DFT results

formula  space group  case  functional  result
ordered Sn0.25Ge0.75O2  Immm, no. 71  CB electrons  PBEsol on HSE06 bands  drift mobility at 300 K 330 cm²/(V s); weighted mobility at 300 K 43 cm²/(V s); diffusion coefficient at 300 K 8.5 cm²/s; momentum relaxation time at 300 K 49 fs; acoustic branches share of resistance to nearest 5 percent 5; conductivity mass at 300 K 0.26 m_e
6H-carborundum  P63mc, no. 186  CB electrons  PBEsol on HSE06 bands  drift mobility at 300 K (a) 600 cm²/(V s); drift mobility at 300 K (c) 78 cm²/(V s)
zinc-blende BeSe  F-43m  electrons  PBEsol on HSE06 bands  drift mobility at 300 K 550 cm²/(V s); weighted mobility at 300 K 390 cm²/(V s); diffusion coefficient at 300 K 14 cm²/s; momentum relaxation time at 300 K 110 fs; acoustic branches share of resistance to nearest 5 percent 20; conductivity mass at 300 K 0.35 m_e